DFT results

- CoFe4Si (P4/mmm, tetragonal): r²SCAN volume of the conventional unit cell 68.43 Å³, number of atoms in the cell 6
- IrSc3O (R-3c, rhombohedral): SevenNet-0 (machine-learned potential) unit cell volume (hexagonal axes, Z = 6) 462.7 Å³, volume per atom 15.42 Å³
- gamma′-Co4N: SevenNet-l3i5 (machine-learned potential) unit cell volume (Z = 1) 51.73 Å³, volume per atom 10.35 Å³
- SnY2CaO6 (R3, rhombohedral): r²SCAN volume of the unit cell (hexagonal axes, 30 atoms) 416.5 Å³
- Au2Si (P63/mmc, hexagonal): PBEsol unit cell volume 99.93 Å³, number of atoms in the cell 6
- Mn2PrNaO6 (I4/mmm, tetragonal): r²SCAN cell volume 420.0 Å³, number of formula units Z 4, volume per atom 10.50 Å³
- NiCoCeLaN (Imma, orthorhombic): PBEsol cell volume V 351.1 Å³, number of formula units Z 4
- Ta2V2Cr7WMo4 (I-42m): MACE-MPA-0 (machine-learned potential) cell volume V 453.6 Å³, number of formula units Z 2
- V2P (Pnma): r²SCAN unit-cell volume 150.6 Å³, number of atoms in the cell 12
- Ba3V4O13 (C2/c): r2SCANh volume of the conventional unit cell (Z = 4) 1344 Å³
- Ba3Rh2MoO9 (P63/mmc): r²SCAN unit cell volume 405.3 Å³, number of formula units Z 2, volume per atom 13.51 Å³
- Laves phase Bi2Cs (Fd-3m, cubic): MACE-MPA-0 (machine-learned potential) cell volume 940.5 Å³, number of atoms in the cell 24